Calculated properties

## Ag2Te3Se4 (space group C2/c)
r2SCAN+rVV10 results
total DOS at the Fermi energy calculated with SOC: 0.34 per eV per atom

## W₂Ga₃Al₄ (space group C2/m)
r2SCAN results
total DOS at the Fermi energy calculated with SOC: 0.24 per eV per atom

## BaAuInGa₂ (space group Imm2)
r2SCAN results
total DOS at the Fermi energy calculated with SOC: 0.40 per eV per atom

## HfZr₂Rh₂PdAl₃ (space group Amm2)
r2SCAN results
total DOS at the Fermi energy calculated with SOC: 0.47 per eV per atom